Calculated properties

When monoclinic Pt₇Ag₄ intermetallic (space group C2/m) is calculated with r2SCAN meta-GGA, the Pt 5d partial density of states at the Fermi level per eV per Pt atom is 0.99 and the Ag 4d partial density of states at the Fermi level per eV per Ag atom is 0.064.
When Zr2CuZn (space group P4/mmm) is calculated with r2SCAN meta-GGA, the Zr 4d partial density of states at the Fermi level per eV per Zr atom is 1.58, the Cu 3d partial density of states at the Fermi level per eV per Cu atom is 0.29 and the Zn 3d partial density of states at the Fermi level per eV per Zn atom is 0.012.
We ran r2SCAN meta-GGA on MgZr2Sn (space group I4/mmm) and found that its Zr 4d partial density of states at the Fermi level per eV per Zr atom is 0.88, its Sn 5s partial density of states at the Fermi level per eV per Sn atom is 0.007 and its Sn 5p partial density of states at the Fermi level per eV per Sn atom is 0.15.
When tetragonal nickel rhodium arsenide (NiRhAs) (space group P4/nmm) is calculated with r2SCAN meta-GGA, the Ni 3d partial density of states at the Fermi level per eV per Ni atom is 0.16, the Rh 4d partial density of states at the Fermi level per eV per Rh atom is 0.13, the As 4s partial density of states at the Fermi level per eV per As atom is 0.019 and the As 4p partial density of states at the Fermi level per eV per As atom is 0.092.
When Cr3VTe8 (space group P-1) is calculated with r2SCAN+rVV10, the Cr 3d partial density of states at the Fermi level per eV per Cr atom is 0.27, the V 3d partial density of states at the Fermi level per eV per V atom is 0.79, the Te 5s partial density of states at the Fermi level per eV per Te atom is 0.007 and the Te 5p partial density of states at the Fermi level per eV per Te atom is 0.38.
When tetragonal Zr₃Mn₂Pt intermetallic (space group P4/mmm) is calculated with r2SCAN meta-GGA, the Zr 4d partial density of states at the Fermi level per eV per Zr atom is 0.93, the Mn 3d partial density of states at the Fermi level per eV per Mn atom is 0.94 and the Pt 5d partial density of states at the Fermi level per eV per Pt atom is 0.28.
When Th2AlSi2 (space group Immm) is calculated with r2SCAN meta-GGA, the Th 6d partial density of states at the Fermi level per eV per Th atom is 0.55, the Th 5f partial density of states at the Fermi level per eV per Th atom is 0.32, the Al 3p partial density of states at the Fermi level per eV per Al atom is 0.17 and the Si 3p partial density of states at the Fermi level per eV per Si atom is 0.17.
We ran r2SCAN meta-GGA on Sc2PdCuAl4 (space group Amm2) and found that its Sc 3d partial density of states at the Fermi level per eV per Sc atom is 0.63, its Pd 4d partial density of states at the Fermi level per eV per Pd atom is 0.088, its Cu 3d partial density of states at the Fermi level per eV per Cu atom is 0.066 and its Al 3p partial density of states at the Fermi level per eV per Al atom is 0.19.
When cubic copper titanium selenide (CuTi₂Se₄) (space group Fd3̄m) is calculated with r2SCAN meta-GGA, the Cu 3d partial density of states at the Fermi level per eV per Cu atom is 0.066, the Ti 3d partial density of states at the Fermi level per eV per Ti atom is 1.33 and the Se 4p partial density of states at the Fermi level per eV per Se atom is 0.094.
When La6As2PTe3 (space group C2/m) is calculated with r2SCAN+rVV10, the Te 5p partial density of states at the Fermi level per eV per Te atom is 0.071.
When cubic CuBe intermetallic (space group Pm3̄m) is calculated with r2SCAN meta-GGA, the Cu 3d partial density of states at the Fermi level per eV per Cu atom is 0.11.
We ran r2SCAN meta-GGA on cubic CoPd₇ intermetallic (space group Fm3̄m) and found that its Co 3d partial density of states at the Fermi level per eV per Co atom is 0.25 and its Pd 4d partial density of states at the Fermi level per eV per Pd atom is 0.96.
When monoclinic W₆Mo₃Cr intermetallic (space group P2₁/m) is calculated with r2SCAN meta-GGA, the W 5d partial density of states at the Fermi level per eV per W atom is 0.30, the Mo 4d partial density of states at the Fermi level per eV per Mo atom is 0.50 and the Cr 3d partial density of states at the Fermi level per eV per Cr atom is 0.80.
When orthorhombic BaAg₂ZnIn intermetallic (space group Imm2) is calculated with r2SCAN meta-GGA, the Ba 5d partial density of states at the Fermi level per eV per Ba atom is 0.55, the Ag 4d partial density of states at the Fermi level per eV per Ag atom is 0.048, the Zn 3d partial density of states at the Fermi level per eV per Zn atom is 0.008, the In 5s partial density of states at the Fermi level per eV per In atom is 0.052 and the In 5p partial density of states at the Fermi level per eV per In atom is 0.99.
We ran r2SCAN meta-GGA on tetragonal CrZnAl₂ intermetallic (space group I4/mmm) and found that its Cr 3d partial density of states at the Fermi level per eV per Cr atom is 0.83, its Zn 3d partial density of states at the Fermi level per eV per Zn atom is 0.015 and its Al 3p partial density of states at the Fermi level per eV per Al atom is 0.20.
When orthorhombic palladium gold antimonide (PdAu₁₄Sb) (space group Amm2) is calculated with r2SCAN meta-GGA, the Pd 4d partial density of states at the Fermi level per eV per Pd atom is 0.37, the Au 5d partial density of states at the Fermi level per eV per Au atom is 0.097, the Sb 5s partial density of states at the Fermi level per eV per Sb atom is 0.087 and the Sb 5p partial density of states at the Fermi level per eV per Sb atom is 0.64.